At the PBEsol level, fcc cobalt metal shows a volume of the conventional unit cell (4 atoms) of 41.58 Å³.